With r²SCAN, we obtain for V3Cr2B6 (Cmmm) a modulus of rigidity (G) of 243 GPa, an E-modulus of 575 GPa, a Poisson's ratio (μ) of 0.18, a mass per unit volume of 5.82 g/cc, a modulus of hydrostatic compression of 302 GPa and a universal elastic anisotropy index of 0.07. Calculations on Cr2LaP2 (#139) with r²SCAN yield a modulus of rigidity (G) of 48.7 GPa, an E-modulus of 122 GPa, a Poisson's ratio (μ) of 0.26, a mass per unit volume of 5.60 g/cc, a modulus of hydrostatic compression of 83.8 GPa and a universal elastic anisotropy index of 0.34. Calculations on melilite-type ZnBa2Ge2O7 with r²SCAN yield a modulus of rigidity (G) of 36.0 GPa, an E-modulus of 94.5 GPa, a Poisson's ratio (μ) of 0.31, a mass per unit volume of 5.09 g/cc, a modulus of hydrostatic compression of 83.5 GPa and a universal elastic anisotropy index of 0.04. Calculations on Mn5Co2 (R-3m) with r²SCAN yield a modulus of rigidity (G) of 55 GPa. Calculations on LaNiZn2Ga (Imm2) with r²SCAN yield a modulus of rigidity (G) of 17.1 GPa, an E-modulus of 48.1 GPa, a Poisson's ratio (μ) of 0.41, a mass per unit volume of 7.18 g/cc, a modulus of hydrostatic compression of 86.3 GPa and a universal elastic anisotropy index of 14. With r²SCAN, we obtain for HfSb2 (P4/nmm) a modulus of rigidity (G) of 36.7 GPa, an E-modulus of 97.4 GPa, a Poisson's ratio (μ) of 0.33, a mass per unit volume of 9.65 g/cc, a modulus of hydrostatic compression of 93.3 GPa and a universal elastic anisotropy index of 2.1. With r²SCAN, we obtain for Ni5MgSc4 (#123) a modulus of rigidity (G) of 49.0 GPa, an E-modulus of 128 GPa, a Poisson's ratio (μ) of 0.31, a mass per unit volume of 5.42 g/cc, a modulus of hydrostatic compression of 110 GPa and a universal elastic anisotropy index of 0.08. Calculations on FeO2 (#136) with r²SCAN yield a modulus of rigidity (G) of 71 GPa and an E-modulus of 181 GPa. With r2SCAN+U, we obtain for Cs3Fe2F9 (P63/mmc) a modulus of rigidity (G) of 12.0 GPa, an E-modulus of 31.1 GPa, a Poisson's ratio (μ) of 0.29, a mass per unit volume of 4.40 g/cc, a modulus of hydrostatic compression of 24.1 GPa and a universal elastic anisotropy index of 0.08. Calculations on Ir4MgLa2As3 (#115) with r²SCAN yield a modulus of rigidity (G) of 58.1 GPa, an E-modulus of 154 GPa, a Poisson's ratio (μ) of 0.33, a mass per unit volume of 11.5 g/cc, a modulus of hydrostatic compression of 148 GPa and a universal elastic anisotropy index of 0.41. With r²SCAN, we obtain for Au5MgSc4 (#123) a modulus of rigidity (G) of 39.9 GPa, an E-modulus of 107 GPa, a Poisson's ratio (μ) of 0.33, a mass per unit volume of 10.4 g/cc, a modulus of hydrostatic compression of 107 GPa and a universal elastic anisotropy index of 0.62. Calculations on YLa4N5 (#87) with r²SCAN yield a modulus of rigidity (G) of 75 GPa and an E-modulus of 190 GPa. With r²SCAN, we obtain for Be2Mn (#194) a modulus of rigidity (G) of 154 GPa and an E-modulus of 309 GPa. With r²SCAN, we obtain for Co2Fe (#139) a modulus of rigidity (G) of 120 GPa and an E-modulus of 300 GPa. With r²SCAN, we obtain for Rh5Sc2P2 (#123) a modulus of rigidity (G) of 92.0 GPa, an E-modulus of 237 GPa, a Poisson's ratio (μ) of 0.29, a mass per unit volume of 8.27 g/cc, a modulus of hydrostatic compression of 189 GPa and a universal elastic anisotropy index of 0.08. Calculations on Mo2WNb (#71) with r²SCAN yield a modulus of rigidity (G) of 116 GPa, an E-modulus of 302 GPa, a Poisson's ratio (μ) of 0.31, a mass per unit volume of 12 g/cc, a modulus of hydrostatic compression of 258 GPa and a universal elastic anisotropy index of 0.28. With r²SCAN, we obtain for Ti8Ga4CN3 (P-3m1) a modulus of rigidity (G) of 120 GPa, an E-modulus of 289 GPa, a Poisson's ratio (μ) of 0.21, a mass per unit volume of 5.69 g/cc, a modulus of hydrostatic compression of 166 GPa and a universal elastic anisotropy index of 0.05. Calculations on Ga4MgSr5 (#123) with r²SCAN yield a modulus of rigidity (G) of 21.1 GPa, an E-modulus of 51.2 GPa, a Poisson's ratio (μ) of 0.21, a mass per unit volume of 4.02 g/cc, a modulus of hydrostatic compression of 29.8 GPa and a universal elastic anisotropy index of 1.0. Calculations on filled skutterudite Ru4NdP12 with r²SCAN yield a modulus of rigidity (G) of 110 GPa, an E-modulus of 273 GPa, a Poisson's ratio (μ) of 0.24, a mass per unit volume of 5.81 g/cc, a modulus of hydrostatic compression of 175 GPa and a universal elastic anisotropy index of 0.00. With r2SCAN+rVV10, we obtain for IrBiS3 (#62) a modulus of rigidity (G) of 42 GPa and an E-modulus of 104 GPa. With r²SCAN, we obtain for Y2LaN3 (#12) a modulus of rigidity (G) of 100 GPa, an E-modulus of 247 GPa, a Poisson's ratio (μ) of 0.23, a mass per unit volume of 6.22 g/cc, a modulus of hydrostatic compression of 153 GPa and a universal elastic anisotropy index of 0.01.